| Compound | Symmetry | System | Theory | Result |
|---|---|---|---|---|
| monoclinic Li$_3$BN$_2$ (lithium nitridoborate) | P2$_1$/c, No. 14 | point defect $\mathrm{O_{N}}$, Wyckoff 4e, x = 0.49, y = 0.2, z = 0.13 | r²SCAN with HSE06 band edges | luminescence band width at 300 K for capture of a hole by the defect with charge 0 0.93 eV |
| orthorhombic CoPd$_2$ | Immm, No. 71 | under biaxial strain of +2.25% in the (001) plane, other dimensions fixed | PBEsol+DMFT | long-time d-shell moment in the paramagnet (maximum over sites) 1.902 μ_B; maximum equal-time d-shell moment 2.000 μ_B |